DFT results

AlWV4 (space group Cmmm) / r2SCAN / elastic constant (C44): 77.6 GPa / elastic constant (C55): 57.5 GPa / elastic constant (C66): 94.4 GPa
Rb2BaPb2UO9 (space group P-3c1), temperature: 900, bands: hse06, carriers: electrons, doping: 19 / strained cells' stresses (r2SCAN) / longitudinal modulus, as AMSET was given it: 202 GPa